Calculated properties

compound, space group, case, method, remark, formation energy [eV]
SbGaTe3, P-1, "neutral Te vacancy (site 1 of 3), 30-atom cell, from the pure elements", vdW-DF3-opt2, doubtful: it includes the strain energy of another functional's geometry, 1.32